DFT results

With HSE06+D3, we obtain for S4TeZr (space group P2/m, No. 10) a cell volume V (6 atoms) of 145.0 Å³ and a volume per atom of 24.17 Å³.

With HSE06, we obtain for GaNbO4 (space group P2/c) a unit cell volume of 126.6 Å³, a number of atoms in the cell of 12 and a volume per atom of 10.55 Å³.

With r²SCAN, we obtain for SrSc2O2 (space group P4/mmm) a cell volume (15 atoms) of 338.7 Å³.

Calculations on Ag2InSbSe4 (space group C2, No. 5) with r²SCAN yield a volume of the conventional unit cell of 472.7 Å³ and a number of atoms in the cell of 16.

Calculations on CdI (space group P-3m1, No. 164) with r2SCAN+rVV10 yield a cell volume V of 148.2 Å³ and a number of formula units Z of 2.

Calculations on vanadium aluminium carbide (space group R-3m, No. 166) with HSE06 yield a unit cell volume (hexagonal axes, Z = 3) of 142.3 Å³.

Calculations on ScHfPt2In (space group P42/mnm) with r²SCAN yield a unit cell volume of 381.0 Å³ and a number of atoms in the cell of 20.

Calculations on BPt2 (space group P63/mmc, No. 194) with r2SCAN+rVV10 yield a volume of the unit cell (6 atoms) of 75.84 Å³.

With HSE06, we obtain for Ge3SiV8 (space group P422, No. 89) a unit cell volume (12 atoms) of 162.6 Å³.

Calculations on silver fluorosulfonate (space group C2/m, No. 12) with r2SCAN+rVV10 yield a unit cell volume of 326.9 Å³, a number of atoms in the cell of 24 and a volume per atom of 13.62 Å³.

Calculations on Bi2LaSn (space group C2/m, No. 12) with PBEsol yield a cell volume V of 231.4 Å³ and a number of formula units Z of 2.

With r2SCAN+rVV10, we obtain for Br12CaSn5 (space group C2/m, No. 12) a volume of the conventional unit cell (36 atoms) of 1207 Å³.